HfSiGe2O8 (space group Cmmm); r2SCAN0; calculated direct gap E<sub>g</sub>,dir: 5.494 eV
C14 Laves phase BaNa<sub>2</sub> (space group P6<sub>3</sub>/mmc); r2SCAN meta-GGA; unscreened Drude ħω_p: 2.24 eV; lowest principal unscreened plasma frequency: 1.90 eV; lowest volume plasmon energy E<sub>p</sub>: 6.23 eV; localised surface plasmon Q factor (−ε<sub>1</sub>/ε<sub>2</sub>) for 633 nm light: 2.0; percentage of solar radiation absorbed by an opaque slab: 27 %; luminous transmittance T<sub>lum</sub> for a 10 nm thin film: 64 %
Li<sub>4</sub>O<sub>12</sub>Ta<sub>3</sub>Te (space group P1); G0W0@r2SCAN; G0W0 band narrowing at the Fermi level (r2SCAN starting point): -5 %; occupied quasiparticle bandwidth from one-shot GW on r2SCAN: 0.74 eV; quasiparticle residue Z<sub>F</sub> at the Fermi surface in G₀W₀ starting from r2SCAN: 0.544
GeHfTi (space group P4/nmm), O<sub>i</sub><sup>0</sup> defect, 24-atom simulation cell, with respect to the elemental phases; SevenNet-0 (machine-learned potential); energy of formation: -3.92 eV
Mo<sub>6</sub>NbTa (space group P4/mmm); r2SCAN meta-GGA; CIELAB lightness L*: 81; colour parameter a*: 1; CIE 1976 b* coordinate: -2; CIELAB chroma: 2
BaIn<sub>9</sub>Ir<sub>2</sub> (space group P6/mmm); r2SCAN meta-GGA; per-axis rms displacement of Ba atoms from equilibrium at 298 K: 0.173 Å; per-axis rms displacement of Ir atoms from equilibrium at 298 K: 0.078 Å; per-axis rms displacement of In atoms from equilibrium at 298 K: 0.112 Å
Ca<sub>2</sub>LuO<sub>6</sub>Ru (space group P2<sub>1</sub>/c), 600 K; r2SCAN meta-GGA; cubic-to-harmonic force ratio in percent at classical thermal displacements: 22; percentage of the inverse lifetime of heat-carrying phonons due to four-phonon collisions: 17; percentage contribution of tunneling to thermal conductivity: 28
Cl<sub>6</sub>Cu<sub>2</sub>InTl (space group R-3); AM05; calculated widest band gap in the vicinity of the Fermi level: 1.216 eV; calculated E<sub>gap</sub> (HOMO-LUMO): 1.216 eV
CdMgO<sub>2</sub> (space group R-3m); GGA-PBEsol; lowest q = 0 optical phonon frequency ν<sub>opt</sub> (minus sign if imaginary): 154.3 cm⁻¹; average high-frequency dielectric constant: 4.751; polarization-averaged long-wavelength refractive index: 2.180
O<sub>2</sub>S<sub>2</sub>SnSr<sub>2</sub> (space group C2/m); r2SCAN with spin–orbit coupling; r2SCAN E<sub>g</sub> w/ SOC: 2.92 eV
PdZn<sub>5</sub>Zr<sub>6</sub> (space group Immm); r2SCAN meta-GGA; zirconium 4d density of states at the Fermi energy per eV per zirconium atom: 0.88; palladium 4d density of states at the Fermi energy per eV per palladium atom: 0.65; zinc 3d density of states at the Fermi energy per eV per zinc atom: 0.009
trigonal strontium digermanide; r2SCAN with the coupling to phonons; r2SCAN Sommerfeld coefficient: 0.76 mJ/(mol K²)
Sr3(SeO3)2Cl2 (space group C2); r2SCAN meta-GGA; hull distance: 0.0 meV/atom; cohesive energy: 4.58 eV per atom; volumetric mass density: 4.00 g/cm³
K<sub>3</sub>SiTe<sub>3</sub> (space group C2/m), p-type conduction; HSE06 with spin–orbit coupling; thermopower at 300 K for a doping level of 1e+18 cm⁻³: 499 uV/K; thermopower at 300 K for a doping level of 1e+19 cm⁻³: 304 uV/K; thermopower at 300 K for a doping level of 1e+20 cm⁻³: 133 uV/K; thermopower at 300 K for a doping level of 1e+21 cm⁻³: 40 uV/K
N<sub>3</sub>WY (space group P2<sub>1</sub>/m); r2SCAN meta-GGA; electron effective mass along b: 0.44 m₀; electron mass 32° off the c-axis: 0.74 m₀; m<sub>e</sub>* at 32° from the (100) plane normal: 1.1 m₀
La3SbO7 (space group Cmcm); r2SCANh; low-frequency dielectric constant: 30.2